Computed values

| crystal | space group | system | theory | remark | result |
|---|---|---|---|---|---|
| NiScTeO6 | No. 102 | - | HSE | - | electronic permittivity 5.24; refractive index 2.29; birefringence 0.365; reflectance below the gap 0.154; electronic polarisability 13.9 Å³ per formula unit |
| RbYCu2Sb2 | No. 164 | - | r²SCAN+rVV10 | - | reflectance (450 nm) 40 %; reflectance (550 nm) 40 %; reflectance (633 nm) 45 %; reflectance (650 nm) 45 % |
| Sn2PtTe6 | P-3m1 | -2.4% biaxial strain in the (10-10) plane | rev-vdW-DF2 | - | volume 28.3 Å³/atom |
| Zr2RuPdBi2 | No. 122 | T = 600 K | r²SCAN | - | cubic forces at classical thermal displacements percent of harmonic 20; four phonon percent of heat carrying phonons scattering 6; tunnelling percent of conductivity 6 |
| ScPtZn4 | No. 51 | - | r²SCAN | - | resistivity times mean free path along worst axis 17.2 ×10⁻¹⁶ Ω m² |
| KPa2S5 | No. 71 | - | r²SCAN+rVV10 | - | nearest neighbours (Pa–S) 2.62 Å; nearest neighbours (K–S) 3.41 Å |
| Zr3TaPd12 | No. 123 | - | r²SCAN | - | field gradient Vzz (Ta) 5.82 ×10²¹ V/m²; field gradient's asymmetry (Ta) 0.00; quadrupole coupling size (Ta) 446 MHz; highest NQR line (Ta) 95.7 MHz |
| PbSiGe6 | No. 82 | +2% equibiaxial strain in (001) | GGA-PBEsol | without LO-TO splitting | top optical phonon 339 cm-1 |
| SiO2 | Fd-3m | electrons | HSE06 + SOC | - | Seebeck coefficient at 900 K (doping 1e+18 per cm³) -571 μV/K; Seebeck coefficient at 900 K (doping 1e+19 per cm³) -374 μV/K; Seebeck coefficient at 900 K (doping 1e+20 per cm³) -186 μV/K |
| TiTaAlC | P-3m1 | - | r²SCAN | - | unscreened plasma energy of free electrons 3.41 eV; least unscreened plasma energy over polarisations 1.53 eV; lowest plasmon 19.52 eV; sunlight absorbed by an opaque piece 48 %; daylight through a 10 nm film 31 %; width of hyperbolic range 0.00 eV |
| Rb3La3S3Te2Se | Cm | on the lattice of K3La3S3Te2Se | HISS | - | calculated band gap 2.87 eV |
| In4N3As | P3m1 | -2.4% uniaxial strain along [0001] | HSE | - | calculated band gap 0.00 eV |
| NpGe3 | No. 221 | - | r²SCAN | - | cohesive energy 4.35 eV/atom; density 9.82 g/cm³; formation energy with spin-orbit coupling -0.330 eV/atom |
| AlIrO4 | Cmmm | - | r²SCAN | - | nearest neighbours (Al–O) 1.90 Å; nearest neighbours (Ir–O) 1.93 Å |
| LaPdGa2Si (100) | No. 44 | 6.3 Å slab | GGA-PBEsol | - | surface energy 1.33 J/m2 |
| Ca6Ag2Sn7 | No. 12 | - | r²SCAN | - | states at Fermi level with spin-orbit coupling 0.27 per eV per atom |
| FeCo3Ge (11-20) | No. 160 | - | r²SCAN | - | work function 4.73 eV |
| Cs2SiP2 | No. 72 | - | r²SCAN+rVV10 | - | energy above hull 0.0 meV/atom; cohesive energy 3.34 eV/atom; density 3.65 g/cm³ |
| CsVS2 | C2/c | at 300 K | r²SCAN+rVV10 | - | frequency below which heat is carried (50%) 87 cm-1; frequency below which heat is carried (90%) 313 cm-1 |
| Tl2MnBr4 | P21/m | - | r²SCAN+U+rVV10 | - | electron mass (at 4° from c) 0.47 m_e; electron mass (along b) 0.56 m_e; electron mass (at 4° from the normal to the bc plane) 0.82 m_e |
| Zr3S5Te | P31m | sheet, 3 layers | rVV10 | - | cleavage energy 0.36 J/m2 |
| LaZrCo2Si2 | No. 164 | - | SevenNet-l3i5 (machine-learned potential) | - | lowest optical phonon at the zone centre (negative if imaginary) 92.74 cm⁻¹ |
| CuPd5Te8 | No. 216 | - | r²SCAN+rVV10 | - | field gradient Vzz (Cu) 0.00 ×10²¹ V/m² |
| RbAgPuS3 | No. 11 | - | r²SCAN+rVV10 | - | mean electron mass 5.90 m_e |